At the r2SCAN level, MgNiPdGa in F-43m shows a mean Mg Bader volume of 5.1 Å3, a mean Ni Bader volume of 15.6 Å3, a mean Pd Bader volume of 20.4 Å3 and a mean Ga Bader volume of 14.2 Å3.